Computed values

We ran MACE-MPA-0 (machine-learned potential) on Ba5Sb2OTe in P4/mmm and found that its unit cell volume (9 atoms) is 354.5 Å³.

We ran r²SCAN on SrAl2Ge2O8 in P-3, no. 147 and found that its unit cell volume is 189.9 Å³ and its number of formula units Z is 1.

When Mg6Ir2Ag in P-3m1, no. 164 is calculated with MACE-MPA-0 (machine-learned potential), the unit cell volume is 156.2 Å³ and the number of atoms in the cell is 9.

We ran r2SCAN+SOC on Mg4AuCu in I422, no. 97 and found that its unit cell volume is 225.2 Å³, its number of formula units Z is 2 and its volume per atom is 18.77 Å³.

When SrCa2Mg3O6 in C2/m, no. 12 is calculated with rigid-ion Morse (force field), the unit cell volume is 293.8 Å³ and the number of atoms in the cell is 24.

When Y6O3N2 in C2/m, no. 12 is calculated with HSE06, the unit cell volume (22 atoms) is 343.0 Å³ and the volume per atom is 15.59 Å³.

When Rb2CsTcO4 in I-4, no. 82 is calculated with r2SCAN-L, the unit cell volume (Z = 2) is 352.7 Å³.

When Cu2AlGaS4 in I-4, no. 82 is calculated with r²SCAN, the unit cell volume (16 atoms) is 295.5 Å³.

We ran r2SCAN+D4 on POBr9 in P-1 and found that its unit cell volume is 718.3 Å³ and its number of atoms in the cell is 22.

We ran PET-MAD-S 1.6 (machine-learned potential) on In2GaAl2Sb5 in R3m, no. 160 and found that its unit cell volume (hexagonal axes) is 946.3 Å³ and its number of atoms in the cell is 30.

We ran r²SCAN on Hg16Cd15PtO16Se16 in P1, no. 1 and found that its unit cell volume is 1359 Å³ and its number of atoms in the cell is 64.

When Sr4Ru2CoNiSi4 in Aem2, no. 39 is calculated with MACE-MPA-0 (machine-learned potential), the unit cell volume is 1144 Å³ and the number of atoms in the cell is 48.

We ran AM05 on MgLa2O4 in I4/mmm and found that its unit cell volume (Z = 2) is 188.0 Å³ and its volume per atom is 13.43 Å³.

When MoRuCo in P2_1/m, no. 11 is calculated with PBEsol, the unit cell volume (6 atoms) is 77.23 Å³ and the volume per atom is 12.87 Å³.

We ran PBE on GdCuZn in Pnma and found that its unit cell volume is 232.4 Å³ and its number of atoms in the cell is 12.

When Al5P3Se3 in Pmm2 is calculated with PET-MAD-S 1.6 (machine-learned potential), the unit cell volume (11 atoms) is 247.6 Å³ and the volume per atom is 22.51 Å³.

When CoCuO3 in R-3, no. 148 is calculated with CHGNet 0.3.0 (machine-learned potential), the unit cell volume (hexagonal axes) is 282.8 Å³ and the number of formula units Z is 6.

We ran r²SCAN on MgPtGa in I4mm, no. 107 and found that its unit cell volume is 94.37 Å³, its number of atoms in the cell is 6 and its volume per atom is 15.73 Å³.

We ran PBEsol on TiRh4Zn2Ga in P4/mmm, no. 123 and found that its unit cell volume (8 atoms) is 107.2 Å³.

We ran AM05 on SrRuRhSi2 in I-4m2, no. 119 and found that its unit cell volume is 175.5 Å³, its number of formula units Z is 2 and its volume per atom is 17.55 Å³.

We ran r²SCAN on Sr4CdGe3 in Pmm2, no. 25 and found that its unit cell volume (8 atoms) is 245.0 Å³.

When CaLuRh2 in P4/mmm, no. 123 is calculated with PBEsol, the unit cell volume (Z = 1) is 74.53 Å³.

We ran SevenNet-l3i5 (machine-learned potential) on hafnium silicate (HfSiO4) in P-4m2, no. 115 and found that its unit cell volume (6 atoms) is 61.90 Å³.

When W3VS8 in P-6m2, no. 187 is calculated with PBE+D3(BJ), the unit cell volume is 205.9 Å³ and the number of formula units Z is 1.